{"compound": "monoclinic Ba2GeAs2", "space_group": "P2_1/c", "method": "r2SCAN+rVV10", "remark": "without LO-TO splitting", "top optical phonon [cm⁻¹]": 273}
{"compound": "tetragonal ZrNiP2", "space_group": "P4/nmm", "method": "r2SCAN meta-GGA", "net moment [μB per atom]": 0.00}
{"compound": "orthorhombic MnCo3Pd", "space_group": "Imm2", "system": "biaxial ε_∥ = -3.6%, (010) plane", "method": "HSE06 hybrid DFT", "net moment [μB per atom]": 1.99}
{"compound": "1T-niobium disulfide", "space_group": "P-3m1", "method": "HSE06+D3(BJ)", "density of states within about 0.2 eV of the Fermi level [states/eV per atom]": 0.430, "mean Fermi velocity [10⁵ m/s]": 5.950}
{"compound": "triclinic C10H12CuN4O6", "space_group": "P-1", "method": "r2SCAN+rVV10 shifted to the HSE06 gap", "refractive index at 589 nm (at 31° from b)": 1.62, "refractive index at 589 nm (at 25° from a)": 1.75, "refractive index at 589 nm (at 4° from c)": 1.78}
{"compound": "trigonal Li2TeCl6", "space_group": "P-31m", "method": "r2SCAN shifted to the HSE06 gap + spin-orbit coupling", "refractive index at long wavelengths": 2.12, "electronic permittivity": 4.50, "refractive index at 589 nm": 2.26, "birefringence at long wavelengths": 0.065, "birefringence at 589 nm": 0.067, "Abbe number": 9.5}
{"compound": "P63mc ZnO(11-20) on Pnma LaYO3(110)", "method": "r2SCAN+rVV10", "work of separation [J/m²]": 1.62, "shortest distance across [Å]": 1.91, "interface dipole [eV]": 1.84}
{"compound": "tetragonal FeSbO4 (iron antimonate)", "space_group": "I-4m2", "method": "HSE06 hybrid DFT", "calculated band gap [eV]": 4.04}